Simulation summary

åkermanite-type Sr2CoSi2O7 by r2SCAN+U and HSE06 -> wavenumber ν̃ of the most intense IR line 895 cm⁻¹, integrated intensity of the strongest infrared absorption band 1623 km/mol, summed IR intensity ΣI_IR 7063 km/mol, ωLO,max 1070 cm⁻¹
Cs3Au2I (Immm) by HSE06 -> d_max from Cs to its first coordination shell 3.873 Å
Y3GeO2 (Immm, No. 71) by r2SCAN -> Y 4d PDOS at EF (states/eV/Y atom) 0.53, Ge 4s PDOS at EF (states/eV/Ge atom) 0.005, Ge 4p PDOS at EF (states/eV/Ge atom) 0.36, O 2p PDOS at EF (states/eV/O atom) 0.057
Mg2HfO4 (C2/m), Dy on Mg's site by r2SCAN with HSE06 band edges (remark: further charges may be stable; 4f levels left out) -> ε(+/0) − Ev 4.64 eV, Ec − ε(+/0) 0.85 eV
Sc (R-3m) by r2SCAN -> ρλ figure of merit along the worst transport axis 82.0 ×10⁻¹⁶ Ω m²
Cd4ZnO5 (R3m, No. 160), (11-20)-oriented surface by r2SCAN -> VBM depth below vacuum 5.76 eV
EuIr2B2 (Fddd, No. 70) by r2SCAN -> Vzz(Eu) 11.8 ×10²¹ V/m², quadrupole asymmetry parameter for europium 0.11, size of the Eu NMR quadrupolar coupling CQ 258 MHz, highest NQR transition frequency for Eu 77.3 MHz, Vzz(B) -1.24 ×10²¹ V/m², quadrupole asymmetry parameter for boron 0.97
La2PtAl3 (R-3m, No. 166) by r2SCAN -> width of the hyperbolic region 0.00 eV, average interband ε₂ between 800 and 2500 nm 47